DFT results

With r2SCAN, we obtain for the TaMo7Ge4Si12(112) surface in P4/mmm a WF of 4.38 eV.
Calculations on the (111) surface of LaPt2Ge2 in P4/nmm with r²SCAN+rVV10 yield a WF of 3.98 eV.
With PBEsol, we obtain for the LaMg2Bi2(11-21) surface in P-3m1 a WF of 3.71 eV.
Calculations on a (0001)-oriented film of EuHg3 (~8 Å thick, outermost Eu replaced by Cd) with r2SCAN yield a WF of 3.90 eV.
With PBEsol, we obtain for the Hf2CoSi2(010) surface in C2/m (7.7 Å thick layer) a WF of 4.41 eV.
With r2SCAN, we obtain for the orthorhombic lanthanum ytterbium oxide(100) surface in Pnma (6.0 Å thick layer) a WF of 4.74 eV.
With r2SCAN, we obtain for the Zr2SbP(0001) surface in P63/mmc (Sb-terminated, with Zr beneath) a WF of 5.33 eV.
Calculations on the (111) surface of ZrCu2Zn in Fm-3m (ending in half a plane of Zn over Cu) with r2SCAN yield a WF of 4.69 eV.